Simulation summary

compound; symmetry; functional; result
Sc8PTe3Se3; R-3m, rhombohedral; r²SCAN; N(E_F) including spin-orbit coupling 0.43 per eV per atom
KLaS2; R-3m; r²SCAN+rVV10; "lattice vibrational free energy at 50 K 29 meV atom⁻¹; lattice vibrational free energy at 100 K 25 meV atom⁻¹; lattice vibrational free energy at 200 K 5 meV atom⁻¹; lattice vibrational free energy at 298 K -26 meV atom⁻¹; lattice vibrational free energy at 600 K -163 meV atom⁻¹; lattice vibrational free energy at 1000 K -406 meV atom⁻¹"